DFT results

We ran HSE06 hybrid DFT on an orthorhombic cesium copper tribromide(110) slab (#20) (Cs-terminated, with Br beneath, from the bulk band edges) and found that its surface ionization energy is 6.22 eV.
When a triclinic C16H12MnN2O4(010) slab (#2) (terminated by half a plane of H, with half a plane of H and C beneath, from the bulk band edges) is calculated with HSE06 hybrid DFT, the surface ionization energy is 5.13 eV.
When a rhombohedral ordered CdTe0.75Se0.25(11-20) slab (#160) (Cd4Te3Se-terminated, with Cd4Te3Se beneath, from the bulk band edges) is calculated with HSE06 hybrid DFT, the surface ionization energy is 5.71 eV.
We ran HSE06 hybrid DFT on the (102) surface of Ca2FeO3Cl (P4/nmm) (ending in half a plane of Cl over O, Fe, Ca, O, O, Cl, Ca, Ca, half a plane of Cl and O, from the bulk band edges) and found that its surface ionization energy is 6.58 eV.
We ran DFT (PBEsol) on a monoclinic Ba2ThAg2Se5(010) slab (#12) (film thickness 6.5 Å) and found that its surface ionization energy is 4.24 eV.
We ran r2SCAN+U on the (101) surface of FeSnF4 (P-1) (ending in half a plane of Fe over F, from the bulk band edges) and found that its surface ionization energy is 4.98 eV.
We ran HSE06 hybrid DFT on the (010) surface of NaPr2IrO6 (P21/c) (ending in O over O, from the bulk band edges) (remark: 4f levels left out) and found that its surface ionization energy is 5.57 eV.
We ran r2SCAN meta-GGA on a rhombohedral AuRhS2(01-12) slab (#166) (S-terminated, with AuRh beneath, from the bulk band edges) and found that its surface ionization energy is 5.84 eV.
We ran r2SCAN meta-GGA on a triclinic CaZrGeO5(100) slab (#2) (GeO-terminated, with O beneath, from the bulk band edges) and found that its surface ionization energy is 8.92 eV.
We ran HSE06 hybrid DFT on the (21-31) surface of Zn2SiO4 (R-3) (ending in Zn over Zn and 3 O, from the bulk band edges) and found that its surface ionization energy is 8.18 eV.
We ran r2SCAN+U on a monoclinic Na3Mn2SbO6(10-1) slab (#12) (O-terminated, with Na3Mn2SbO4 beneath, from the bulk band edges) and found that its surface ionization energy is 4.00 eV.
We ran HSE06 hybrid DFT on the (010) surface of RbY(SeO3)Cl2 (P-1) (ending in O over Cl, from the bulk band edges) and found that its surface ionization energy is 7.97 eV.
We ran DFT (PBEsol) on a sheet of ZnI2 and found that its ionization potential is 6.01 eV.
When a triclinic Na2Ir(OH)6(111) slab (#2) (terminated by 3 H, with 3 O beneath, from the bulk band edges) is calculated with HSE06 hybrid DFT, the surface ionization energy is 4.20 eV.
We ran r2SCAN meta-GGA on the (110) surface of monoclinic Ba5Nb2O9(O2) (#15) (terminated by half a plane of Ba4O2, with O beneath, from the bulk band edges) and found that its surface ionization energy is 3.83 eV.
When a tetragonal ordered In0.5Al0.5P(110) slab (#122) (P-terminated, with InAl beneath, from the bulk band edges) is calculated with HSE06 hybrid DFT, the surface ionization energy is 5.93 eV.
We ran HSE06 hybrid DFT on a Ruddlesden–Popper Sr2FeO3F(101) slab (terminated by half a plane of Fe2O2, with OF beneath, from the bulk band edges) and found that its surface ionization energy is 5.14 eV.
We ran HSE06 hybrid DFT on an orthorhombic stannous sulfate(001) slab (#62) (O-terminated, with O and S beneath, from the bulk band edges) and found that its surface ionization energy is 8.16 eV.
When a scheelite-type sodium perrhenate(001) slab (terminated by 2 O, with NaRe beneath, from the bulk band edges) is calculated with r2SCAN meta-GGA, the surface ionization energy is 8.42 eV.
When the (100) surface of InGa2Al3P6 (C2) (5.9 Å film) is calculated with r2SCAN+D4, the surface ionization energy is 5.83 eV.
When the (100) surface of La2Se2S (Cmc21) (ending in La2Se2S over La2Se2S, from the bulk band edges) is calculated with r2SCAN+rVV10, the surface ionization energy is 4.20 eV.
We ran r2SCAN meta-GGA on a tetragonal Hf3SiO8(101) slab (#121) (O-terminated, with Hf and O beneath, from the bulk band edges) and found that its surface ionization energy is 6.90 eV.
We ran HSE06 hybrid DFT on an orthorhombic tantalum pentoxide(100) slab (#55) (O-terminated, with Ta beneath, from the bulk band edges) and found that its surface ionization energy is 8.04 eV.
We ran r2SCAN meta-GGA on a monoclinic MgRuO4(010) slab (#13) (terminated by 4 O, with 2 Ru beneath, from the bulk band edges) and found that its surface ionization energy is 6.43 eV.